Calculated properties

Ni2Au2Zn3 in C2/m | r²SCAN (remark: metallic, and in good metals electrons carry most of the heat) | B/G ratio 3.76 | longitudinal speed of sound 4.06 km/s | transverse speed of sound 1.80 km/s | v_m 2.03 km/s | T_Debye 252 K | glass limit of κ_lat 0.74 W/mK
K4NaPu3O12 in Im-3m | r²SCAN | net spin moment 0.1 Bohr magnetons per atom
Cu2MoSe4 in P-42m, substitutional Ta impurity at the Mo site | r²SCAN+rVV10 with HSE06 band edges | number of unpaired electrons (q = 0) 1 | number of unpaired electrons (q = -1) 0.00
gamma-trizinc bis(orthophosphate) | r²SCAN | C11 196 GPa | C12 85.8 GPa | C13 64.5 GPa | C22 109 GPa | C23 54.4 GPa | C33 97.0 GPa
MgWF6 in R-3 | r²SCAN+U | energy above the convex hull 0.0 meV/atom | volumetric mass density 5.00 g/cm³
C13H17NO3 in P-1 | r²SCAN+rVV10 | per-atom electron population of the occupied C(2p) states 2.7 | centre of gravity of the occupied C 2p states with respect to the top of the valence band -4.79 eV | per-atom electron population of the occupied H(1s) states 0.6 | centre of gravity of the occupied H 1s states with respect to the top of the valence band -5.18 eV | per-atom electron population of the occupied O(2p) states 4.6 | centre of gravity of the occupied O 2p states with respect to the top of the valence band -4.17 eV
La2MgCu2 in P4/mbm, (110) surface plane, a half layer of Mg termination above La | r²SCAN | mean of the two principal surface stresses (tension positive) 0.2 N/m
TiNiRhPt in Pmmm | r²SCAN | Ni quadrupolar coupling constant C_Q (absolute value) 3.95 MHz | Ni NQR frequency ν_NQR (highest line) 2.23 MHz | electric field gradient V_zz at Rh -5.96 ×10²¹ V/m² | rhodium electric field gradient (EFG) asymmetry parameter 0.65
Pr2GaIrO6 in P21/c | r²SCAN (remark: 4f levels left out) | calculated band gap 1.9 eV
Rb2KFeF6 in Fm-3m, (110) surface, ending in 2 F over Rb2KFeF2, from the bulk band edges | HSE | surface IP 8.2 eV
NaIrS2 in R-3m | evGW@r²SCAN | calculated minimum direct band gap 2.271 eV
Mg6NiO8 in Fm-3m, substitutional Ga impurity at the Ni site | r²SCAN, against HSE06's band edges | E_A − E_V 1.22 eV | energy separation between the deepest defect level and the nearest band edge 1.22 eV | defect-related photoluminescence (PL) peak energy 1.27 eV | classical barrier for nonradiative carrier capture 0.58 eV